DFT results

We ran r2SCAN+rVV10 on Br2F10Ge [P2_1/c, monoclinic] and found that its electrons per atom (filled shells, Ge 4s) is 0.5, its band centre from the valence band top (filled shells, Ge 4s) is -7.57 eV, its electrons per atom (filled shells, Ge 4p) is 0.7, its band centre from the valence band top (filled shells, Ge 4p) is -4.63 eV, its electrons per atom (filled shells, Br 4p) is 3.3 and its band centre from the valence band top (filled shells, Br 4p) is -3.76 eV.

When K2O6TaZr [Fm-3m, cubic] is calculated with r2SCAN, the lattice constant a is 8.174 Å, the density is 5.429 g/cm³ and the mean distance to the nearest neighbour is 2.179 Å.

When CrGaO6V2 [R3, rhombohedral] is calculated with r2SCAN+U, the mean on site force constant (Ga) is 250 N/m, the mean on site force constant (Cr) is 333 N/m, the mean on site force constant (V) is 303 N/m and the mean on site force constant (O) is 217 N/m.

We ran r2SCAN on RuW3Ni2Co2Al8 [Fmmm] and found that its bulk modulus is 190 GPa.

When CuGa4Rh2(01-12) surface [R-3m, rhombohedral] is calculated with r2SCAN, the surface energy is 1.1 J/m².

When BaF6Pb2 [C2/m, monoclinic] is calculated with r2SCAN with spin–orbit coupling, the r2SCAN gap with the coupling is 3.98 eV.

When B6NP5 [Pmm2, orthorhombic] is calculated with PET-OMat-S (machine-learned potential), the shear modulus (Hill average) is 108.6 GPa, the Young's modulus (Hill average) is 268.4 GPa, the Poisson's ratio (Hill average) is 0.235, the Vickers hardness (empirical estimate) is 16.40 GPa, the longitudinal speed of sound in a polycrystal is 10.20 km/s and the transverse speed of sound in a polycrystal is 6.003 km/s.

We ran r2SCAN+rVV10 on Ba2InSbTe5 [Pnma, orthorhombic] and found that its nearest neighbours (In–Te) is 2.77 Å, its nearest neighbours (Sb–Te) is 2.85 Å and its nearest neighbours (Ba–Te) is 3.45 Å.